Computed values

| Formula | Symmetry | Functional | Remark | Magnetic moment per formula unit [μB] |
|---|---|---|---|---|
| Sc4B3Bi | P3 | r²SCAN | the magnetic order is undecided | 2.62 |
| Gd3Be2AlO8 | P21/c | r²SCAN | the magnetic order is undecided | 0.00 |
| MgAl2S4 | C2/m | r2SCAN+rVV10 | - | 0.00 |
| Cs2AgSbCl6 double perovskite | Fm-3m | HSEsol | - | 0.00 |
| Sr10CoFe4Mo5O30 | P-1 | r2SCAN+U | - | 0.00 |
| AgCrTe2 | P-3m1 | HSE06 | another spin order may be lower | 3.00 |
| Cs2MoOI5 | I4mm | TASK | not the ground state | 1.00 |
| Mg5Tl2In12Si5As4P20 | I-42m | r²SCAN | - | 0.00 |
| MgVHO2 | P4/mmm | r²SCAN | - | 0.00 |
| VPdGa | P-62m | GGA-PBEsol | - | 0.19 |
| BaAg2S2 | P-3m1 | r²SCAN | - | 0.00 |
| Ca2CrNbO6 | P21/c | GGA-PBEsol | - | 0.00 |
| TmRu2 | P63/mmc | r²SCAN | 4f moments left out | 0.15 |
| MgCdTe2 | R3m | r2SCAN+rVV10 | - | 0.00 |
| Rb3La3UTe8 | R-3m | r2SCAN+rVV10 | - | 2.00 |
| NbVTi2O8 | C222 | GGA-PBEsol | another spin order may be lower | 1.90 |
| BaTe3 | Cmcm | r2SCAN+rVV10 | - | 0.00 |
| Ca(N3)2 | Fddd | r²SCAN | - | 0.00 |
| Tc2Fe3Al4 | P-3m1 | r²SCAN | - | 3.58 |
| Cs2Cu3VF12 | C2/m | r²SCAN | - | 0.00 |
| Hf6Zr2N | P-3m1 | r²SCAN | - | 0.00 |
| Be4MoCr | P-3m1 | GGA-PBE | - | 0.00 |
| MnRhCoAl | P-42m | GGA-PBEsol | another spin order may be lower | 4.09 |
| RuCo2Ni | P-6m2 | LDA | another spin order may be lower | 3.18 |